First-principles data

PET-OMat-S (machine-learned potential) predicts that cubic SnBaO$_{3}$ has a unit-cell volume of 73.51 Å³ and a number of formula units Z of 1. MACE-MPA-0 (machine-learned potential) gives MnFePtNi5 [P4/mmm] a unit-cell volume (Z = 1) of 95.91 Å³ and a volume per atom of 11.99 Å³. r2SCAN gives Ga$_{3}$Co$_{16}$Ti$_{8}$Ge$_{4}$C$_{2}$ [I4/mmm, tetragonal] a unit-cell volume (66 atoms) of 779.5 Å³. LDA gives the barium strontium bismuth fluoride BaSrBiF$_{2}$ [I4mm, tetragonal] a unit-cell volume (10 atoms) of 244.2 Å³. r2SCAN gives cubic double perovskite RuYBa$_{2}$O$_{6}$ a unit-cell volume (40 atoms) of 582.0 Å³. r2SCAN gives SrMgPd$_{2}$Ga intermetallic [I-4m2, tetragonal] a unit-cell volume (10 atoms) of 208.6 Å³. PBEsol gives PbSi3C2Ge2 [Cm] a unit-cell volume of 287.4 Å³ and a number of formula units Z of 2. r2SCAN gives the cobalt aluminum silicide Co$_{2}$Al$_{2}$Si [P-3m1, trigonal] a unit-cell volume of 63.35 Å³ and a number of atoms in the cell of 5. LDA gives Al2LuY [P4/mmm, no. 123] a unit-cell volume (4 atoms) of 84.45 Å³. r²SCAN+rVV10 gives the calcium thallium indium bromide CaTlInBr$_{4}$ [Cm, monoclinic] a unit-cell volume (14 atoms) of 461.8 Å³ and a volume per atom of 32.99 Å³. r²SCAN+rVV10 predicts that Cs2BaHgSb2 [Pmc21] has a unit-cell volume (Z = 2) of 486.2 Å³. r²SCAN+rVV10 gives Ti$_{3}$W intermetallic [Cmcm, orthorhombic] a unit-cell volume (16 atoms) of 262.1 Å³ and a volume per atom of 16.38 Å³. BEEF-vdW gives Ti$_{2}$SeO [P-62m, hexagonal] a unit-cell volume (Z = 3) of 168.9 Å³. LDA gives Hf$_{2}$MoRu intermetallic [P4/mmm, tetragonal] a unit-cell volume of 66.29 Å³ and a number of formula units Z of 1. SCAN+rVV10 gives the platinum phosphide Pt$_{2}$P [P4/mmm, tetragonal] a unit-cell volume of 45.82 Å³ and a number of formula units Z of 1. r2SCAN gives NaAu$_{2}$Ga$_{4}$ intermetallic [Pnma, orthorhombic] a unit-cell volume of 534.0 Å³, a number of atoms in the cell of 28 and a volume per atom of 19.07 Å³. r2SCAN predicts that BaRuI6 [P-31m] has a unit-cell volume of 384.7 Å³ and a number of formula units Z of 1. r2SCAN gives Ca12Si3O16(OH)4 [P-4] a unit-cell volume (39 atoms) of 473.5 Å³. SCAN gives bismuthinite (Bi2S3) [Pnma] a unit-cell volume of 514.0 Å³ and a number of atoms in the cell of 20. PET-OMat-S (machine-learned potential) gives Cr3Co4 [I4/mmm] (remark: doubtful: it relaxed to a cell whose proportions differ from the given one's by over 8%) a unit-cell volume (14 atoms) of 155.9 Å³. r²SCAN+rVV10 gives Cd2Sb3Br [C2/c] a unit-cell volume of 769.4 Å³ and a number of atoms in the cell of 24. SevenNet-0 (machine-learned potential) predicts that CsIO$_{3}$ [Pmn2$_{1}$, orthorhombic] has a unit-cell volume of 218.4 Å³ and a number of formula units Z of 2. LDA gives beta-Sn$_{3}$N$_{4}$ a unit-cell volume (14 atoms) of 222.1 Å³. PBEsol gives body-centered cubic Ta a unit-cell volume of 35.32 Å³, a number of atoms in the cell of 2 and a volume per atom of 17.66 Å³.